First-principles data

Formula	Symmetry	Theory	Result
tetragonal Sm2MgSi2	P4/mbm, No. 127	DFT (PBE)	cell volume V 229.5 Å³; number of formula units Z 2
tetragonal Pb3SnRu2O9	P4/mmm, No. 123	DFT (PBEsol)	cell volume V 189.7 Å³; number of atoms in the cell 15